First-principles data

sodium tetrachloroferrate (NaFeCl$_{4}$) (P2$_{1}$2$_{1}$2$_{1}$) was studied in r2SCAN+U+rVV10, where its unit cell volume equals 600.2 Å³, its number of formula units Z equals 4 and its volume per atom equals 25.01 Å³.

Cu$_{5}$Co (P4/mmm) was studied in EAM (force field), where its unit cell volume (Z = 1) equals 70.26 Å³.

CrLa$_{2}$MgO$_{6}$ (R$\bar{3}$) was studied in r2SCAN, where its unit cell volume (hexagonal axes, Z = 3) equals 352.0 Å³.

Fe$_{2}$RuSr$_{3}$O$_{9}$ (P4/mmm) was studied in SevenNet-0 (machine-learned potential), where its unit cell volume equals 185.2 Å³ and its number of formula units Z equals 1.

Cu$_{2}$PN$_{2}$Br (P$\bar{6}$m2) was studied in PBEsol, where its unit cell volume equals 70.58 Å³, its number of formula units Z equals 1 and its volume per atom equals 11.76 Å³.

Within HSE06, YLiTe$_{2}$ (R$\bar{3}$m) is found to have a unit cell volume (hexagonal axes, Z = 3) of 342.1 Å³.

NbBGe$_{2}$ (R3m) was studied in PBEsol, where its unit cell volume (hexagonal axes) equals 180.6 Å³, its number of atoms in the cell equals 12 and its volume per atom equals 15.05 Å³.

Within SevenNet-l3i5 (machine-learned potential), Co$_{6}$Rh$_{3}$CuRu$_{4}$ (Pm) is found to have a unit cell volume of 177.9 Å³ and a number of atoms in the cell of 14.